{"compound": "ErFe4Sn12", "space_group": "Im-3", "method": "PBE", "volume of the conventional unit cell [Å³]": 809.5, "number of formula units Z": 2}
{"compound": "Mg3ZnO4", "space_group": "Pm-3m", "method": "PET-OMat-S (machine-learned potential)", "volume of the conventional unit cell [Å³]": 78.32, "number of formula units Z": 1, "volume per atom [Å³]": 9.790}
{"compound": "AgAl3", "space_group": "P21/m", "method": "PET-MAD-S 1.6 (machine-learned potential)", "volume of the conventional unit cell (Z = 2) [Å³]": 129.7}
{"compound": "GaIn3Se4", "space_group": "Pm, no. 6", "method": "PET-OMat-S+D3(BJ) (machine-learned potential)", "cell volume V [Å³]": 224.6, "number of formula units Z": 1}
{"compound": "CsGeF3", "space_group": "R3m, no. 160", "method": "r2SCAN+rVV10", "volume of the conventional unit cell (hexagonal axes, Z = 3) [Å³]": 304.9}
{"compound": "AlN", "space_group": "F-43m, no. 216", "method": "SCAN", "unit cell volume [Å³]": 83.03, "number of atoms in the cell": 8}
{"compound": "GaCuMn", "space_group": "P-62m, no. 189", "method": "PBEsol", "unit cell volume [Å³]": 114.4, "number of atoms in the cell": 9}
{"compound": "MgAl2O4 spinel", "space_group": "Fd-3m", "method": "GAM", "unit cell volume (56 atoms) [Å³]": 544.1}
{"compound": "α-MnTe", "method": "PBE", "remark": "doubtful", "unit cell volume [Å³]": 95.34, "number of atoms in the cell": 4}
{"compound": "AuKICl", "space_group": "Cm, no. 8", "method": "r2SCAN", "unit cell volume (Z = 2) [Å³]": 358.6}
{"compound": "NiCo", "space_group": "C2/m, no. 12", "method": "MEAM (force field)", "unit cell volume (8 atoms) [Å³]": 88.17}
{"compound": "AgEu2Te4", "space_group": "P-4m2, no. 115", "method": "r2SCAN+rVV10", "cell volume V [Å³]": 207.8, "number of atoms in the cell": 7}
{"compound": "wurtzite ZnSe", "method": "rVV10", "unit-cell volume (Z = 2) [Å³]": 95.41, "volume per atom [Å³]": 23.85}
{"compound": "simple cubic Sn", "method": "CHGNet 0.3.0 (machine-learned potential)", "cell volume (1 atom) [Å³]": 31.16, "volume per atom [Å³]": 31.16}
{"compound": "CuSnZn2O4", "space_group": "Imm2", "method": "LDA", "unit cell volume (16 atoms) [Å³]": 225.5}
{"compound": "pyrite-type PbO2", "method": "LDA", "unit-cell volume (12 atoms) [Å³]": 156.0}